{"compound": "Hf3NbC4", "space_group": "Pm-3m, cubic", "method": "PET-OMAD-S (machine-learned potential)", "bulk elastic modulus [GPa]": 248}